First-principles data

Q: What does DFT (r2SCAN) give for a defect pair of C incorporated on the B sublattice and C incorporated on the B sublattice (C_B–C_B) in c-BN?
A: The minimum computed energy of the pair at 3.61 Å relative to the pair at its shortest separation (total charge +2) is -0.24 eV.